Compound, Symmetry, System, Theory, Mean screening shift of Ni 2p3/2 [eV]
Ni3N, P6322, element: Ni, r²SCAN, -0.27